Computed values

r2SCAN+rVV10 run on ordered AlSb0.5As0.5 [I-42d, #122] finished: average atomic volume at 300 K = 25.92 Å^3/atom, ρ(300 K) = 4.02 g/cc, static-lattice bulk modulus = 66 GPa, bulk modulus K at T = 0 K = 65 GPa, bulk modulus K at T = 300 K = 65 GPa, Cp(300 K) = 44.8 J/(mol K)
r2SCAN+rVV10 run on glassy Al20.2Ba8.8Mg8.3Si6.6O47.1N9 (remark: a learned potential made the glass) finished: phonon entropy Sph (T = 300 K) = 2.06 k_B per atom, zero-point energy (ZPE) = 82.3 meV atom⁻¹
r2SCAN, harmonic run on Sc3Ni2 [I4/mmm] finished: upper-to-lower edge frequency ratio of the lowest phonon band gap (r2SCAN, 1 if no gap) = 1, r2SCAN zero-point vibrational energy = 28.2 meV atom⁻¹, vibrational entropy S_vib at 298 K (r2SCAN) = 178.5 J/(mol K)
r2SCAN run on AlAu2Pd4 [P1, #1] finished: E above hull = 37 meV atom⁻¹, cohesive energy Ec = 4.22 eV atom⁻¹, Fermi-level density of states = 0.34 per eV per atom, unrenormalized Sommerfeld coefficient γ0 = 5.53 mJ/(mol K²), ρ = 12.96 g/cc, formation energy per atom including spin-orbit coupling = -0.387 eV atom⁻¹
r2SCAN+rVV10 run on La3CSb [P6_3/mmc, #194] finished: E above hull = 0.0 meV atom⁻¹, cohesive energy Ec = 5.42 eV atom⁻¹, Fermi-level density of states = 0.72 per eV per atom, unrenormalized Sommerfeld coefficient γ0 = 8.45 mJ/(mol K²), ρ = 6.77 g/cc, formation energy per atom including spin-orbit coupling = -0.780 eV atom⁻¹
r2SCAN run on Sc2PAs [R-3m] finished: entropy at 298.15 K = 105.84 J/(mol K)
r2SCAN run on Ba2PO3N [Pnma, #62] finished: heat capacity at constant volume (50 K) = 39.2 J/(mol K), heat capacity at constant volume (100 K) = 74.9 J/(mol K), heat capacity at constant volume (200 K) = 109.2 J/(mol K), heat capacity at constant volume (298 K) = 129.5 J/(mol K), heat capacity at constant volume (600 K) = 157.5 J/(mol K), heat capacity at constant volume (1000 K) = 168.0 J/(mol K)
r2SCAN run on AlZn2Ni9 [P4/mmm, #123] finished: E above hull = 16 meV atom⁻¹, cohesive energy Ec = 4.24 eV atom⁻¹, Fermi-level density of states = 0.64 per eV per atom, unrenormalized Sommerfeld coefficient γ0 = 18.2 mJ/(mol K²), ρ = 8.63 g/cc
r2SCAN run on weberite-type NbNd3O7 [Pnma, #62] finished: heat capacity at constant volume (50 K) = 42 J/(mol K), heat capacity at constant volume (100 K) = 101 J/(mol K), heat capacity at constant volume (200 K) = 183 J/(mol K), heat capacity at constant volume (298 K) = 221 J/(mol K), heat capacity at constant volume (600 K) = 258 J/(mol K), heat capacity at constant volume (1000 K) = 268 J/(mol K)
PBEsol+DMFT run on fcc Pd, -0.8% biaxial strain in the (110) plane finished: Sommerfeld coefficient = 6.592 mJ/(mol K²) [experimental value: unstrained Pd (Fm-3m): Sommerfeld coefficient = 9.9 mJ/(mol K²) (low-temperature heat capacity)]
PBEsol+DMFT run on CoNiGe [I4mm, #107] finished: Sommerfeld coefficient = 7.098 mJ/(mol K²)
PBEsol+DMFT at 600 K with a fixed double counting run on Ti3V2Si3 [P63/mcm] finished: magnetic-ion contribution to the states at the poorer edge of the DMFT gap (0 if there is no gap or a wide band sets it) = 0.00 %, electronic heat capacity coefficient by DMFT = 18.64 mJ/(mol K²)
r2SCAN run on Al2B4N5As [R3, #146] finished: lowest zone-centre optic mode frequency (negative when imaginary) = 226.2 cm^-1, average linear thermal expansion coefficient at 300 K = 3.604 10⁻⁶/K, thermodynamic Grüneisen parameter γth at 300 K = 0.890, heat capacity at constant pressure (300 K) = 162.7 J/(mol K), entropy at 298.15 K = 104.03 J/(mol K)
PBEsol+DMFT run on Hf3TaPd2 [P4mm] finished: Sommerfeld coefficient = 6.066 mJ/(mol K²)
PBEsol run on A15 SnMo3 [Pm-3n, #223] finished: average linear thermal expansion coefficient at 300 K = 6.457 10⁻⁶/K, thermodynamic Grüneisen parameter γth at 300 K = 1.883, heat capacity at constant pressure (300 K) = 95.84 J/(mol K), entropy at 298.15 K = 121.76 J/(mol K)
r2SCAN+rVV10, quasi-harmonic to first order, at constant pressure, with the electrons' part, if any run on Te4O9 [R-3, #148] finished: constant-pressure heat capacity Cp at 300 K computed with the r2SCAN functional = 248 J/(mol K)